First-principles data

trigonal WMoN2 in P3m1 by PET-MAD-S 1.6 (machine-learned potential) => volume of the conventional unit cell 80.57 Å³, number of formula units Z 2
cubic Nb3Mn2C in P4_132 by DFT (r2SCAN) => cell volume 357.4 Å³, number of atoms in the cell 24, volume per atom 14.89 Å³
Zn2PBr in P3m1 by PBE+D3(BJ) => cell volume V 93.68 Å³, number of atoms in the cell 4, volume per atom 23.42 Å³
orthorhombic YCo2Ge in Cmcm by DFT (r2SCAN) (remark: doubtful) => volume of the conventional unit cell 258.0 Å³, number of formula units Z 4, volume per atom 16.12 Å³
tetragonal VW2 in I4/mmm by DFT (PBEsol) => conventional cell volume 88.18 Å³, number of formula units Z 2, volume per atom 14.70 Å³
LuPd3 in Pm-3m by DFT (PBEsol) => conventional cell volume (Z = 1) 64.87 Å³
trigonal YIn3Ga2N6 in P3m1 by DFT (r2SCAN) => volume of the conventional unit cell 142.7 Å³, number of atoms in the cell 12
Fe3Ge in Pm-3m by DFT (PBEsol) => volume of the unit cell 46.55 Å³, number of atoms in the cell 4
orthorhombic Ru6Co6Cu3Ni in Fmm2 by DFT (PBEsol) => volume of the unit cell 754.5 Å³, number of formula units Z 4
MgCd3S4 in P21/m by DFT (PBEsol) => cell volume V (16 atoms) 307.2 Å³, volume per atom 19.20 Å³
trigonal Sn3As2S6 in P-3 by DFT (r2SCAN) => unit cell volume (Z = 1) 281.3 Å³
monoclinic Sr2ZnCd3Ge2Si2 in C2 by SG4 => unit cell volume 433.6 Å³, number of atoms in the cell 20
hexagonal Ta7Cr3B8 in P6/mmm by DFT (PBE) => unit cell volume 198.9 Å³, number of atoms in the cell 18, volume per atom 11.05 Å³
tetragonal CaPb4TeSe4 in I4/m by DFT (PBEsol) => volume of the unit cell 579.4 Å³, number of formula units Z 2
rhombohedral In2Al3P5 in R-3m by MACE-MPA-0 (machine-learned potential) => cell volume (hexagonal axes) 542.9 Å³, number of atoms in the cell 30
TiSnO4 in I-4m2 by PET-OMAD-S (machine-learned potential) => unit cell volume 152.0 Å³, number of formula units Z 2
monoclinic Ag9In2Sn in P2/m by DFT (PBEsol) => unit cell volume (Z = 1) 214.5 Å³
rhombohedral CsSbTe2 in R3m by DFT (PBEsol) => unit-cell volume (hexagonal axes, Z = 3) 458.6 Å³
cubic LiScNiSi in F-43m by DFT (r2SCAN) => unit cell volume 209.4 Å³, number of atoms in the cell 16, volume per atom 13.09 Å³
monoclinic MnV4O5 in C2/m by r2SCAN+U => volume of the conventional unit cell (20 atoms) 204.6 Å³, volume per atom 10.23 Å³
Tl4CaTe3 in I4/mcm by r2SCAN+rVV10 => volume of the conventional unit cell 1022 Å³, number of atoms in the cell 32
tetragonal YIn2AlSb4 in I4/mmm by DFT (PBEsol) => unit-cell volume (Z = 2) 435.0 Å³, volume per atom 27.19 Å³
SrHf2CoP4 in C2/m by DFT (r2SCAN) => unit cell volume (Z = 4) 626.6 Å³
Li in Im-3m by MEAM (force field) => unit cell volume 44.06 Å³, number of atoms in the cell 2, volume per atom 22.03 Å³